First-principles data

At the the study of adsorption in HSE06+D4 (starting from r2SCAN's structures) level, a (100)-oriented surface of tetragonal HgMgP4Sn2 [I-4] shows an energy of adsorption of CO from the D4-corrected HSE06 hybrid functional of -0.49 eV.